{"formula": "2H-CuInO2", "sg": "P63/mmc", "case": "In vacancy", "xc": "r2SCAN with HSE06 band edges", "remark": "further charges may be stable", "zero phonon line (electron capture at charge -2) [eV]": 0.17, "relaxation energy (electron capture at charge -2) [eV]": 0.48, "mean phonon energy (electron capture at charge -2) [meV]": 54, "classical barrier to nonradiative capture (electron capture at charge -2) [eV]": 0.05}
{"formula": "RbMoO3(IO3)", "sg": "#33", "case": "N substituting for O (N(O)), on the 4a site, fractional coordinates 0.06, 0.52, 0.97", "xc": "r2SCAN with HSE06 band edges", "remark": "further charges may be stable", "zero phonon line (electron capture at charge 0) [eV]": 2.23, "relaxation energy (electron capture at charge 0) [eV]": 1.26, "mean phonon energy (electron capture at charge 0) [meV]": 53, "lower bound on the Huang Rhys factor (electron capture at charge 0)": 23.6, "classical barrier to nonradiative capture (electron capture at charge 0) [eV]": 0.19, "emission peak if radiative (electron capture at charge 0) [eV]": 0.97}
{"formula": "K2LiAlP2", "sg": "#72", "case": "Al antisite on the Li site (Al(Li))", "xc": "r2SCAN with HSE06 band edges", "zero phonon line (hole capture at charge +1) [eV]": 1.86, "relaxation energy (hole capture at charge +1) [eV]": 0.26, "mean phonon energy (hole capture at charge +1) [meV]": 34, "lower bound on the Huang Rhys factor (hole capture at charge +1)": 7.7, "classical barrier to nonradiative capture (hole capture at charge +1) [eV]": 2.43, "emission peak if radiative (hole capture at charge +1) [eV]": 1.60}
{"formula": "TiSnO4", "sg": "I41md", "case": "interstitial H", "xc": "r2SCAN with HSE06 band edges", "remark": "further charges may be stable", "zero phonon line (hole capture at charge 0) [eV]": 3.18, "relaxation energy (hole capture at charge 0) [eV]": 0.80, "mean phonon energy (hole capture at charge 0) [meV]": 80, "lower bound on the Huang Rhys factor (hole capture at charge 0)": 10.1, "classical barrier to nonradiative capture (hole capture at charge 0) [eV]": 1.76, "emission peak if radiative (hole capture at charge 0) [eV]": 2.38}
{"formula": "Sr(NO3)2", "sg": "#205", "case": "H at an interstitial site (H(i))", "xc": "r2SCAN with HSE06 band edges", "remark": "further charges may be stable", "zero phonon line (hole capture at charge -1) [eV]": 3.23, "relaxation energy (hole capture at charge -1) [eV]": 1.45, "mean phonon energy (hole capture at charge -1) [meV]": 51, "classical barrier to nonradiative capture (hole capture at charge -1) [eV]": 0.55, "emission peak if radiative (hole capture at charge -1) [eV]": 1.78, "emission width at 300 K (hole capture at charge -1) [eV]": 0.74}
{"formula": "wurtzite-derived Zn3WN4", "case": "Ce substituting for Zn (Ce(Zn)), on the 2a site, fractional coordinates 0, 0.17, 0", "xc": "r2SCAN with HSE06 band edges", "zero phonon line (electron capture at charge +2) [eV]": 2.32, "relaxation energy (electron capture at charge +2) [eV]": 0.33, "mean phonon energy (electron capture at charge +2) [meV]": 74, "lower bound on the Huang Rhys factor (electron capture at charge +2)": 4.4, "classical barrier to nonradiative capture (electron capture at charge +2) [eV]": 3.03, "emission peak if radiative (electron capture at charge +2) [eV]": 1.99}
{"formula": "K3MnCrO8", "sg": "#160", "case": "native Mn interstitial (Mn(i))", "xc": "r2SCAN with HSE06 band edges", "remark": "further charges may be stable", "zero phonon line (electron capture at charge +2) [eV]": 1.41}
{"formula": "La3CuGeSe7", "sg": "#173", "case": "F substituting for Se (F(Se)), 6c site (0.1, 0.58, 0.26)", "xc": "r2SCAN+rVV10 with HSE06 band edges", "zero phonon line (hole capture at charge 0) [eV]": 1.41, "classical barrier to nonradiative capture (hole capture at charge 0) [eV]": 0.00}
{"formula": "4H-SiC", "sg": "P63mc", "case": "B on C's site, site 2a at 0 0 0.19", "xc": "r2SCAN with HSE06 band edges", "zero phonon line (electron capture at charge 0) [eV]": 2.28, "relaxation energy (electron capture at charge 0) [eV]": 0.22, "mean phonon energy (electron capture at charge 0) [meV]": 89, "lower bound on the Huang Rhys factor (electron capture at charge 0)": 2.5, "classical barrier to nonradiative capture (electron capture at charge 0) [eV]": 4.83, "emission peak if radiative (electron capture at charge 0) [eV]": 2.06}
{"formula": "chalcopyrite ZnSiAs2", "sg": "#122", "case": "Nd substituting for Zn (Nd(Zn))", "xc": "r2SCAN with HSE06 band edges", "zero phonon line (hole capture at charge 0) [eV]": 1.49, "relaxation energy (hole capture at charge 0) [eV]": 0.43, "mean phonon energy (hole capture at charge 0) [meV]": 18, "classical barrier to nonradiative capture (hole capture at charge 0) [eV]": 0.64, "emission peak if radiative (hole capture at charge 0) [eV]": 1.05, "emission width at 300 K (hole capture at charge 0) [eV]": 0.36}
{"formula": "corundum-type Mg4Ta2O9", "case": "Mg vacancy (V(Mg)), Wyckoff position 4d (1/3, 2/3, 0.02)", "xc": "r2SCAN with HSE06 band edges", "zero phonon line (electron capture at charge -1) [eV]": 4.33, "relaxation energy (electron capture at charge -1) [eV]": 1.41, "mean phonon energy (electron capture at charge -1) [meV]": 59, "lower bound on the Huang Rhys factor (electron capture at charge -1)": 23.8, "classical barrier to nonradiative capture (electron capture at charge -1) [eV]": 1.52, "emission peak if radiative (electron capture at charge -1) [eV]": 2.92}
{"formula": "double perovskite Ca3TeO6", "case": "Li substituting for Ca (Li(Ca)), on the 2a site, fractional coordinates 0, 0, 0", "xc": "r2SCAN with HSE06 band edges", "remark": "further charges may be stable", "zero phonon line (electron capture at charge 0) [eV]": 4.21, "relaxation energy (electron capture at charge 0) [eV]": 1.42, "mean phonon energy (electron capture at charge 0) [meV]": 54, "lower bound on the Huang Rhys factor (electron capture at charge 0)": 26.4, "classical barrier to nonradiative capture (electron capture at charge 0) [eV]": 1.36, "emission peak if radiative (electron capture at charge 0) [eV]": 2.79}
{"formula": "Sr6TiO8", "sg": "#225", "case": "Ti vacancy (V(Ti))", "xc": "r2SCAN with HSE06 band edges", "zero phonon line (electron capture at charge -3) [eV]": 2.57, "relaxation energy (electron capture at charge -3) [eV]": 0.82, "mean phonon energy (electron capture at charge -3) [meV]": 37, "lower bound on the Huang Rhys factor (electron capture at charge -3)": 22.3, "classical barrier to nonradiative capture (electron capture at charge -3) [eV]": 0.93, "emission peak if radiative (electron capture at charge -3) [eV]": 1.75}
{"formula": "Sr2Ge2Se5", "sg": "#14", "case": "Sb substituting for Se (Sb(Se)), 4e (0.1, 0.09, 0.94)", "xc": "r2SCAN+rVV10 with HSE06 band edges", "zero phonon line (hole capture at charge -1) [eV]": 1.20, "relaxation energy (hole capture at charge -1) [eV]": 0.29, "mean phonon energy (hole capture at charge -1) [meV]": 20, "lower bound on the Huang Rhys factor (hole capture at charge -1)": 14.6, "classical barrier to nonradiative capture (hole capture at charge -1) [eV]": 0.72, "emission peak if radiative (hole capture at charge -1) [eV]": 0.91}
{"formula": "La3GaO6", "sg": "#36", "case": "N substituting for O (N(O)), on the 4a site, fractional coordinates 0, 0.45, 0.7", "xc": "r2SCAN with HSE06 band edges", "zero phonon line (electron capture at charge 0) [eV]": 3.13, "relaxation energy (electron capture at charge 0) [eV]": 0.99, "mean phonon energy (electron capture at charge 0) [meV]": 45, "lower bound on the Huang Rhys factor (electron capture at charge 0)": 21.7, "emission peak if radiative (electron capture at charge 0) [eV]": 2.14}
{"formula": "MgGa2SiN4", "sg": "I-42m", "case": "N vacancy", "xc": "r2SCAN with HSE06 band edges", "zero phonon line (hole capture at charge 0) [eV]": 3.25, "relaxation energy (hole capture at charge 0) [eV]": 0.70, "mean phonon energy (hole capture at charge 0) [meV]": 62, "lower bound on the Huang Rhys factor (hole capture at charge 0)": 11.3, "classical barrier to nonradiative capture (hole capture at charge 0) [eV]": 2.33, "emission peak if radiative (hole capture at charge 0) [eV]": 2.55}